amorphous Si55H29N16 at 1.936 g/cm³; r2SCAN with HSE06's shift (remark: a learned potential made the glass; this method failed a lab check: refractive index); refractive index at 633 nm: 2.967
amorphous Sn62In24Ga8Si6 oxide; r2SCAN with HSE06's shift (remark: a learned potential made the glass); refractive index at 633 nm: 2.023
melt-quenched amorphous 43In2O3-13.3Ga2O3-26.6ZnO-17.2SiO2 (mol%); r2SCAN with HSE06's shift (remark: a learned potential made the glass); refractive index at 633 nm: 1.994
melt-quenched amorphous 23.3Ga2O3-45ZnO-16.3In2O3-15.5Al2O3 (mol%); r2SCAN with HSE06's shift (remark: a learned potential made the glass); refractive index at 633 nm: 1.921